ordered MgTe0.2Se0.8 [No. 156]
functional: r2SCAN+rVV10 and r2SCAN
Fröhlich α (electrons): 0.719
electron polaron binding energy: 29 meV
conduction-band polaron mass: 0.26 m₀

Mg2In2Se4S [P-3m1]
functional: r2SCAN+rVV10 and r2SCAN
Fröhlich α (electrons): 0.748
electron polaron binding energy: 22 meV
conduction-band polaron mass: 0.18 m₀
mean polar LO phonon energy: 29 meV

AgCaP [No. 62]
functional: r2SCAN
Fröhlich α (electrons): 0.329
electron polaron binding energy: 11 meV
conduction-band polaron mass: 0.21 m₀
hole Fröhlich parameter α_h: 0.373
hole-polaron binding energy E_b: 12 meV
polaron-renormalised hole mass: 0.22 m₀

Cs2Mg(H2P2O7)2·2H2O [No. 2]
functional: r2SCAN
Fröhlich α (electrons): 3.45
electron polaron binding energy: 179 meV
conduction-band polaron mass: 1.1 m₀
hole Fröhlich parameter α_h: 31.3
mean polar LO phonon energy: 49 meV

ErCuW2O8 [P-1]
functional: r2SCAN
Fröhlich α (electrons): 3.46
electron polaron binding energy: 172 meV
conduction-band polaron mass: 3.9 m₀
hole Fröhlich parameter α_h: 4.46
hole-polaron binding energy E_b: 226 meV
polaron-renormalised hole mass: 9.3 m₀

Pb2BO3Br [No. 150]
functional: r2SCAN
Fröhlich α (electrons): 3.72
electron polaron binding energy: 114 meV
conduction-band polaron mass: 2.2 m₀
hole Fröhlich parameter α_h: 4.26
hole-polaron binding energy E_b: 130 meV
polaron-renormalised hole mass: 3.2 m₀

Ba2InF7 [P21/c]
functional: r2SCAN
Fröhlich α (electrons): 4.34
electron polaron binding energy: 188 meV
conduction-band polaron mass: 1.8 m₀
mean polar LO phonon energy: 41 meV

MgSrO2 [No. 62]
functional: r2SCAN
Fröhlich α (electrons): 2.05
electron polaron binding energy: 126 meV
conduction-band polaron mass: 0.57 m₀
hole Fröhlich parameter α_h: 6.45
mean polar LO phonon energy: 60 meV

Sr2Zn2O2TeS [P3m1]
functional: r2SCAN
Fröhlich α (electrons): 1.19
electron polaron binding energy: 45 meV
conduction-band polaron mass: 0.35 m₀
hole Fröhlich parameter α_h: 1.97
hole-polaron binding energy E_b: 75 meV

Y2Mo3O12 (yttrium molybdate) [No. 32]
functional: r2SCAN
Fröhlich α (electrons): 4.78
electron polaron binding energy: 290 meV
conduction-band polaron mass: 8.7 m₀
mean polar LO phonon energy: 57 meV

h-boron nitride
functional: r2SCAN+rVV10 and r2SCAN
Fröhlich α (electrons): 0.564
electron polaron binding energy: 98 meV
conduction-band polaron mass: 0.74 m₀
hole Fröhlich parameter α_h: 0.857
hole-polaron binding energy E_b: 151 meV
polaron-renormalised hole mass: 2.3 m₀

HoAsO4 [I41/amd]
functional: r2SCAN
Fröhlich α (electrons): 1.97
electron polaron binding energy: 124 meV
conduction-band polaron mass: 0.66 m₀
hole Fröhlich parameter α_h: 5.75
mean polar LO phonon energy: 61 meV